Crystal; Symmetry; Method; Remark; Result
wurtz-stannite Li2CdSnS4; -; r2SCAN meta-GGA; -; "elastic stiffness C44 13.7 GPa; elastic stiffness C55 14.3 GPa; elastic stiffness C66 14.3 GPa"
Sr2CoO3Cl; P2_1/m, No. 11; r²SCAN+U; -; "elastic stiffness C44 41.9 GPa; elastic stiffness C55 42.5 GPa; elastic stiffness C66 75.2 GPa; elastic stiffness C15 -4.4 GPa; elastic stiffness C25 0.7 GPa; elastic stiffness C35 0.1 GPa"
ScAlTe3; Ama2, No. 40; r²SCAN+rVV10; elastically unstable; "elastic stiffness C11 68.7 GPa; elastic stiffness C12 9.5 GPa; elastic stiffness C13 17.2 GPa; elastic stiffness C22 20.7 GPa; elastic stiffness C23 4.0 GPa; elastic stiffness C33 72.4 GPa"
Ti6O; P-31m, No. 162; r2SCAN meta-GGA; -; "elastic stiffness C11 233 GPa; elastic stiffness C12 111 GPa; elastic stiffness C13 77.3 GPa; elastic stiffness C33 279 GPa; elastic stiffness C44 72.2 GPa; elastic stiffness C15 19.4 GPa"
Ag2Zn4Ga; C2/m, No. 12; r2SCAN meta-GGA; -; elastic stiffness C46 14.0 GPa
V12AlSn3; Pmmm, No. 47; r2SCAN meta-GGA; -; "elastic stiffness C11 239 GPa; elastic stiffness C12 62.8 GPa; elastic stiffness C13 57.1 GPa; elastic stiffness C22 230 GPa; elastic stiffness C23 56.1 GPa; elastic stiffness C33 228 GPa"
CaRhPt; Imma, No. 74; r2SCAN meta-GGA; -; "elastic stiffness C11 234 GPa; elastic stiffness C12 83.3 GPa; elastic stiffness C13 115 GPa; elastic stiffness C22 256 GPa; elastic stiffness C23 104 GPa; elastic stiffness C33 212 GPa"
Pd8SiSb2; C2/m; r2SCAN meta-GGA; -; "elastic stiffness C11 193 GPa; elastic stiffness C12 114 GPa; elastic stiffness C13 123 GPa; elastic stiffness C22 228 GPa; elastic stiffness C23 163 GPa; elastic stiffness C33 175 GPa"
NiAlS2; I2_12_12_1, No. 24; r²SCAN+U and HSE06; -; "elastic stiffness C44 47.8 GPa; elastic stiffness C55 26.7 GPa; elastic stiffness C66 46.3 GPa; elastic stiffness C15 -15.1 GPa; elastic stiffness C25 7.2 GPa; elastic stiffness C35 10.6 GPa"
CrNi7; Fm-3m, No. 225; r2SCAN meta-GGA; -; "elastic stiffness C11 285 GPa; elastic stiffness C12 160 GPa; elastic stiffness C44 144 GPa"
KBa4Bi3O; I4/mcm, No. 140; r²SCAN+rVV10; -; "elastic stiffness C11 52.2 GPa; elastic stiffness C12 11.7 GPa; elastic stiffness C13 17.0 GPa; elastic stiffness C33 47.4 GPa; elastic stiffness C44 19.8 GPa; elastic stiffness C66 15.8 GPa"
La2NiAl10; I4/mmm; r2SCAN meta-GGA; -; "elastic stiffness C11 143 GPa; elastic stiffness C12 37.0 GPa; elastic stiffness C13 54.2 GPa; elastic stiffness C33 162 GPa; elastic stiffness C44 52.9 GPa; elastic stiffness C66 50.6 GPa"